DFT results

HSEsol gives BaSbCl in Pnma a mean atomic volume of 30.5 Å^3/atom.